Simulation summary

crystal & space group & theory & remark & result \\
\hline
Ga1 La2 Rh1 & Amm2 & OFR2 & - & unit cell volume 197.7 Å³; number of atoms in the cell 8 \\
In4 S2 Se1 Te1 & Pm & PET-OMat-S (machine-learned potential) & doubtful: it relaxed to a cell whose proportions differ from the given one's by over 8% & cell volume V (8 atoms) 236.9 Å³ \\
full-Heusler NbNi$_{2}$Sn & - & GAM & - & cell volume V (16 atoms) 236.9 Å³ \\
Co2 Fe1 & P-6m2 & PBEsol & - & volume of the unit cell 62.09 Å³; number of formula units Z 2 \\
Al1 As2 B1 & R3m & PET-OMAD-S (machine-learned potential) & - & volume of the conventional unit cell (hexagonal axes) 218.1 Å³; number of formula units Z 3 \\
C1 Mo2 N2 Nb2 & Imm2 & SevenNet-0 (machine-learned potential) & - & unit cell volume (Z = 2) 166.0 Å³ \\
Th3ScPb3Bi & R3m & r2SCAN & - & volume of the conventional unit cell (hexagonal axes) 776.9 Å³; number of formula units Z 3 \\
Au2SiSTe2 & I4mm & PET-OMat-S (machine-learned potential) & - & unit cell volume 280.6 Å³; number of formula units Z 2 \\
In & I4/mmm & r2SCAN & - & unit cell volume (2 atoms) 52.61 Å³ \\
Cs2 Se4 U1 & I4/mmm & SevenNet-0 (machine-learned potential) & - & volume of the conventional unit cell (14 atoms) 554.7 Å³ \\
Al1 Ru2 Y2 & Immm & r2SCAN & - & volume of the conventional unit cell (Z = 2) 200.4 Å³ \\
Ga9 Ge1 La4 & Amm2 & r2SCAN & - & unit-cell volume 625.0 Å³; number of formula units Z 2; volume per atom 22.32 Å³ \\
Al4 Cu5 In1 & P4/mmm & MACE-MPA-0 (machine-learned potential) & doubtful: it relaxed to a cell whose proportions differ from the given one's by over 8% & unit cell volume (10 atoms) 141.7 Å³ \\
Al2 Ba1 O6 Zr1 & R32 & PBEsol & - & volume of the conventional unit cell (hexagonal axes, 30 atoms) 324.7 Å³ \\
LiScC & F-43m & LDA & - & cell volume V (Z = 4) 142.1 Å³ \\
CsK2Ag3C6 & C2/m & HSE06 & - & unit cell volume 652.0 Å³; number of formula units Z 2 \\
Cu1 La1 Sr1 & Cmcm & r2SCAN & - & volume of the unit cell (Z = 4) 420.4 Å³; volume per atom 35.04 Å³ \\
C1 Ge2 Si5 Sn2 & Cm & GFN1-xTB (tight binding) & - & volume of the conventional unit cell 424.2 Å³; number of formula units Z 2 \\
Mn2SiO5 & P-1 & r2SCAN+U & - & conventional cell volume 165.6 Å³; number of formula units Z 2 \\
ZrNi2Si2 & I4/mmm & SevenNet-l3i5 (machine-learned potential) & - & unit cell volume 138.1 Å³; number of atoms in the cell 10 \\
Co4 Mg3 V1 & R-3m & r2SCAN & - & cell volume (hexagonal axes, 24 atoms) 301.9 Å³; volume per atom 12.58 Å³ \\
Al1 Ga1 In2 N4 & R3m & GFN1-xTB (tight binding) & - & cell volume (hexagonal axes) 356.5 Å³; number of formula units Z 3; volume per atom 14.85 Å³ \\
herzenbergite (SnS) & - & r2SCAN+rVV10 & - & volume of the conventional unit cell 195.7 Å³; number of formula units Z 4 \\
Al6 Sc1 Y1 & P-6m2 & r2SCAN & - & volume of the unit cell (Z = 1) 147.9 Å³ \\